Calculated properties

Q: What does EAM (force field) give for Ti4Al5 in #139?
A: The unit cell volume is 312.5 Å³, the number of atoms in the cell is 18 and the volume per atom is 17.36 Å³.

Task: estimate the PBE+D3(BJ) result for rhombohedral arsenic.
Answer: cell volume (hexagonal axes, 6 atoms) 125.7 Å³

Q: What does PBEsol give for NaLuSe2 in R-3m?
A: The cell volume (hexagonal axes, 12 atoms) is 288.6 Å³ and the volume per atom is 24.05 Å³.

Task: estimate the PBEsol result for Pd3PtAu2Zn2 in I4mm.
Answer: conventional cell volume 236.3 Å³ and number of formula units Z 2

Task: estimate the r2SCAN result for Hf5MoNi4 in #123.
Answer: unit-cell volume 163.0 Å³ and number of formula units Z 1

Task: estimate the r2SCAN result for KLaTiO4 in #129.
Answer: unit-cell volume (Z = 2) 198.7 Å³ and volume per atom 14.19 Å³

Q: What does PBE give for BeZnO2 in #122?
A: The conventional cell volume (16 atoms) is 148.8 Å³ and the volume per atom is 9.302 Å³.

Task: estimate the HSE06 result for HfZnCuAl in #216.
Answer: volume of the conventional unit cell (Z = 4) 249.4 Å³ and volume per atom 15.59 Å³

Q: What does r²SCAN+rVV10 give for Tl2PbBeCl6 in #146?
A: The volume of the conventional unit cell (hexagonal axes, 30 atoms) is 912.6 Å³ and the volume per atom is 30.42 Å³.

Task: estimate the r²SCAN+rVV10 result for CuHg2Te3 in #44.
Answer: unit-cell volume 368.2 Å³ and number of formula units Z 2

Task: estimate the r2SCAN result for Co3RhSn4 in #189.
Answer: unit cell volume 427.4 Å³ and number of formula units Z 3

Task: estimate the r2SCAN result for cubic Laves phase LaPt2.
Answer: cell volume (Z = 8) 478.8 Å³ and volume per atom 19.95 Å³

Task: estimate the MS1 result for Al8Sb5As3 in R3.
Answer: volume of the conventional unit cell (hexagonal axes, 48 atoms) 1191 Å³

Q: What does r²SCAN+rVV10 give for CsCeBeSe4 in #11?
A: The unit cell volume is 391.2 Å³ and the number of formula units Z is 2.

Q: What does r2SCAN give for Sc2Mn2Ni3Rh in #69?
A: The unit cell volume is 455.8 Å³ and the number of atoms in the cell is 32.

Q: What does r²SCAN+U give for Sr4CoIr3O12 in P-1?
A: The volume of the conventional unit cell is 245.4 Å³ and the number of atoms in the cell is 20.

Q: What does PET-OMat-S (machine-learned potential) give for HfZr3Se8 in #12?
A: The unit cell volume is 633.3 Å³ and the number of formula units Z is 2.

Q: What does PBE give for K3BP2 in #15?
A: The volume of the conventional unit cell is 712.1 Å³ and the number of formula units Z is 4.

Q: What does vdW-DF-cx give for Al4SiC4 in P63mc?
A: The volume of the conventional unit cell is 203.4 Å³, the number of atoms in the cell is 18 and the volume per atom is 11.30 Å³.

Q: What does r2SCAN give for K2PdAs2S5 in #63?
A: The cell volume V is 1074 Å³, the number of formula units Z is 4 and the volume per atom is 26.84 Å³.

Q: What does PET-OMat-S (machine-learned potential) give for Sc4CN3 in #221?
A: The cell volume V is 94.74 Å³ and the number of formula units Z is 1.

Q: What does AM05 give for Ag2LuBiTe4 in #10?
A: The cell volume V is 222.2 Å³, the number of formula units Z is 1 and the volume per atom is 27.78 Å³.

Task: estimate the r2SCAN result for Ta2W2Ru in I4/mmm.
Answer: unit-cell volume (10 atoms) 162.1 Å³

Task: estimate the r2SCAN result for HfAgPtPd in Pmmm.
Answer: volume of the conventional unit cell (4 atoms) 67.19 Å³ and volume per atom 16.80 Å³